CoWP₂ in P6₃/mmc was studied in r²SCAN, where its ρph(300 K) along the best-conducting direction (r2SCAN) equals 19.50 micro-ohm cm.